DFT results

Task: estimate the r2SCAN meta-GGA result for ordered TiIn0.5Al0.5 in Pmmn.
Answer: net magnetization 0.00 μB/atom

Task: estimate the r2SCAN meta-GGA result for CaO6PdSe in P312 (remark: signs depend on the cell's orientation).
Answer: piezo constant e14 0.07 C/m² and piezo constant e22 -0.27 C/m²

Q: What does r2SCAN+rVV10 give for In4SeS5 in Pmmn?
A: The m*_DOS (electrons) is 0.14 mₑ, the N_c at 300 K is 1.3e+18 per cm³, the energy offset of the second conduction band from the first is 1.25 eV, the effective hole mass is 0.99 mₑ, the hole density-of-states effective mass is 2.0 mₑ and the effective DOS N_v (T = 300 K) is 7.3e+19 per cm³.

Task: estimate the r2SCAN meta-GGA result for CaIn4Ni in Cmcm.
Answer: Drude plasma frequency in the a direction 6.0 eV, b-axis plasma energy 4.2 eV and Drude plasma energy ħω_p in the c direction 5.0 eV

Q: What does r2SCAN+rVV10 give for Hg4CdSe5 in P3m1?
A: The first-neighbor distance r(Cd–Se) is 2.64 Å and the first-neighbor distance r(Hg–Se) is 2.66 Å.

Task: estimate the HSE06 hybrid DFT result for the point defect C(O) in Ge2N2O in Cmc2_1 (remark: further charges may be stable).
Answer: (-/0) charge transition level above the VBM 3.78 eV and (-/0) charge transition level below the CBM 0.65 eV

Q: What does r2SCAN meta-GGA give for NpNi2Si2 in I4/mmm?
A: The real part of the dielectric constant at a wavelength of 633 nm is 1.9 and the imaginary part of the dielectric constant at a wavelength of 633 nm is 14.

Task: estimate the r2SCAN+U result for Ac2CuO4 in I4/mmm.
Answer: formation enthalpy -2.90 eV/atom

Task: estimate the r2SCAN meta-GGA result for Ba2LaO8TaZn2 in P4/mmm.
Answer: 5p orbital population per Ba atom (occupied states) 5.9, occupied Ba 5p band center relative to the valence band maximum -12.50 eV, 5d orbital population per La atom (occupied states) 1.2, occupied La 5d band center relative to the valence band maximum -3.55 eV, 4f orbital population per La atom (occupied states) 0.2 and occupied La 4f band center relative to the valence band maximum -2.40 eV

Q: What does vdW-DF2 give for ordered Ba0.75Sr0.25PtNi in Pmm2?
A: The formation enthalpy is -0.58 eV/atom.

Task: estimate the r2SCAN + spin-orbit coupling result for CoPd3Pt4 in I4/mmm.
Answer: orbital moment μ_L of Co for spins parallel to the a axis 0.050 Bohr magnetons and orbital moment μ_L of Pt for spins parallel to the a axis 0.119 Bohr magnetons

Q: What does r2SCAN+rVV10 give for the fcc Cu(110)/trigonal MgCl2(0001) interface?
A: The smallest cross-interface atomic separation is 2.82 Å and the interface dipole (ID) is 0.942 eV.